Computed values

| formula | symmetry | method | remark | ratio of bulk to shear moduli (K/G) | P-wave velocity V$_{P}$ [km s⁻¹] | transverse elastic wave velocity v$_{t}$ [km s⁻¹] | Debye velocity [km s⁻¹] | T$_{Debye}$ [K] | minimal lattice thermal conductivity (k$_{min}$) [W/mK] |
|---|---|---|---|---|---|---|---|---|---|
| LaRu$_{3}$Ga$_{2}$ | P6/mmm | r²SCAN | metallic, and in good metals electrons carry most of the heat | 2.42 | 5.10 | 2.63 | 2.95 | 337 | 0.85 |
| Y$_{6}$Mg$_{23}$Se | Fm$\bar{3}$m | r²SCAN | metallic, and in good metals electrons carry most of the heat | 1.87 | 5.39 | 3.01 | 3.35 | 345 | 0.76 |
| ordered Sc$_{4.5}$Al$_{1.5}$N | P$\bar{3}$m1 | r²SCAN | metallic, and in good metals electrons carry most of the heat | 1.55 | 7.26 | 4.28 | 4.74 | 533 | 1.3 |
| AgScTe$_{2}$ | P2/m | r²SCAN+rVV10 | - | 2.70 | 3.42 | 1.71 | 1.91 | 186 | 0.41 |
| CdAl4As4S | R3m | r²SCAN | - | 1.91 | 5.59 | 3.10 | 3.46 | 361 | 0.81 |
| C$_{6}$H$_{12}$Cl$_{6}$N$_{8}$O$_{2}$P$_{6}$ | P$\bar{1}$ | r²SCAN+rVV10 | - | 2.14 | 3.24 | 1.74 | 1.94 | 247 | 0.68 |
| Cd2UO5 | C2/c | r²SCAN | - | 4.42 | 4.37 | 1.82 | 2.06 | 251 | 0.75 |
| CuCo$_{5}$Te$_{8}$ | F$\bar{4}$3m | r²SCAN | metallic, and in good metals electrons carry most of the heat | 2.04 | 4.02 | 2.19 | 2.44 | 260 | 0.60 |
| Cr3RhN | Pm-3m | r²SCAN | metallic, and in good metals electrons carry most of the heat | 1.61 | 6.27 | 3.66 | 4.06 | 526 | 1.4 |
| Ti$_{3}$Ru$_{4}$Ga | R$\bar{3}$m | r²SCAN | metallic, and in good metals electrons carry most of the heat | 2.18 | 6.40 | 3.42 | 3.82 | 470 | 1.3 |
| Sc$_{3}$InS$_{6}$ | R3 | r²SCAN | - | 2.48 | 6.22 | 3.19 | 3.57 | 383 | 0.91 |
| KLi$_{6}$BiO$_{6}$ | R$\bar{3}$m | r²SCAN | - | 1.89 | 5.95 | 3.31 | 3.69 | 500 | 1.5 |